First-principles data

Be₂SeS (No. 115), calculated at 600 K / DFT (r2SCAN) / lattice thermal conductivity: 35 W/(m K) / κ_L (isotopically pure): 40 W/(m K) / κ_ph with boundary scattering for 100 nm grains: 17 W/(m K) / lattice thermal diffusivity (D_lat): 14 mm²/s / constant-volume heat capacity: 2.44 MJ/(m³ K) / anharmonic phonon linewidth as a percentage of phonon frequency (weighted by heat capacity): 0.86
Nb₃Mo (No. 225) / DFT (r2SCAN) / density: 9.006 g/cm3 / mean nearest-neighbor separation: 2.820 angstrom / lattice parameter a: 6.513 angstrom / average distance from the Mo site to its 8 nearest neighbors: 2.820 angstrom
Ti₉GaAl₂ (No. 123) / DFT (r2SCAN) / g(E_F): 0.88 per eV per atom
Pd₇GaTe₂ (No. 139) / DFT (r2SCAN) / principal EFG component V_zz at the Ga site: -1.67 ×10²¹ V/m² / η of the EFG at Ga: 0.00 / size of the Ga NMR quadrupolar coupling C_Q: 6.91 MHz / highest pure quadrupole resonance frequency of gallium: 3.45 MHz
NdS (100) [Fm-3m]/NiO (100) [Fm-3m] / r²SCAN+rVV10 with HSE06 band edges (remark: this method failed a lab check: a barrier's change between two metals on one substrate; 4f levels left out) / Schottky barrier to the conduction band: 2.41 eV / Schottky barrier to the valence band: 2.22 eV
LaSiTe3 (R-3) / DFT (r2SCAN) / bulk elastic modulus: 14 GPa
BaAg₂SiTe₂Se₂ (No. 5) / r²SCAN+rVV10 / rigidity modulus: 13.8 GPa / Young modulus: 36.3 GPa / Poisson's coefficient ν: 0.31 / density: 5.80 g/cm3 / bulk modulus: 29.7 GPa / universal elastic anisotropy index: 1.3
amorphous In2O3, interstitial Ni, mean over sites, Fermi level at the valence band's top, against fcc Ni / DFT (r2SCAN) (remark: the same calculation in HSE06 failed its lab check; a learned potential made the glass; only 1 of 6 sites gave a value) / formation energy in charge state 0: 0.94 eV
Bi₃GaTe₆ (No. 36) / r²SCAN shifted to the HSE06 gap+SOC / index of refraction along a at a wavelength of 589 nm: 3.41 / refractive index at 589 nm for light polarized along b: 3.59 / n_c(589 nm): 3.60
Y₄Nb₂Sn₃C₃ (No. 15) / DFT (r2SCAN) / Y 4d partial density of states at the Fermi level per eV per Y atom: 0.45 / Nb 4d partial density of states at the Fermi level per eV per Nb atom: 0.82 / Sn 5s partial density of states at the Fermi level per eV per Sn atom: 0.017 / Sn 5p partial density of states at the Fermi level per eV per Sn atom: 0.19 / C 2p partial density of states at the Fermi level per eV per C atom: 0.11
FeSbS (No. 14), O_S defect, at the defect's most favorable μ limit / r²SCAN with HSE06 band edges / defect formation energy ΔH_D,q (q = +2, E_F = E_V): 0.85 eV / defect formation energy ΔH_D,q (q = +1, E_F = E_V): 1.25 eV / defect formation energy ΔH_D,q (q = 0, E_F = E_V): 2.07 eV / defect formation energy ΔH_D,q (q = -1, E_F = E_V): 3.21 eV
C49-titanium disilicide, (111)-oriented surface / DFT (r2SCAN) / surface energy γ: 1.68 J/m²
Hf₂V₄Al₃C₃ (No. 15) / DFT (r2SCAN) / Hf 5d partial density of states at the Fermi level per eV per Hf atom: 0.44 / V 3d partial density of states at the Fermi level per eV per V atom: 1.02 / Al 3p partial density of states at the Fermi level per eV per Al atom: 0.11 / C 2p partial density of states at the Fermi level per eV per C atom: 0.070
Ba4GaBi (C2/c) / DFT (r2SCAN) / Ba 5d partial density of states at the Fermi level per eV per Ba atom: 0.34 / Ga 4s partial density of states at the Fermi level per eV per Ga atom: 0.019 / Ga 4p partial density of states at the Fermi level per eV per Ga atom: 0.51 / Bi 6s partial density of states at the Fermi level per eV per Bi atom: 0.015 / Bi 6p partial density of states at the Fermi level per eV per Bi atom: 0.096
SrAgAs (P-6m2) / DFT (r2SCAN) / formation enthalpy: -0.88 eV per atom
BaAg₂Pa₂S₇ (No. 139) / r²SCAN+rVV10 / ⟨V_Bader⟩(Ag): 17.5 Å³ / ⟨V_Bader⟩(Ba): 28.3 Å³ / ⟨V_Bader⟩(Pa): 18.4 Å³ / ⟨V_Bader⟩(S): 26.7 Å³